Formula  Symmetry  Theory  Result
rock-salt tin monoselenide  Fm-3m  RPBE  unit cell volume (Z = 4) 236.2 Å³
Y₄Po₃Te  Pm-3m  MS2  volume of the unit cell (Z = 1) 242.8 Å³
Ga₉NAs₈  P31m  DFT-r2SCAN  cell volume (Z = 1) 381.8 Å³
RbBa₄O₄  P4/nmm  DFT-r2SCAN  volume of the unit cell 478.1 Å³; number of atoms in the cell 18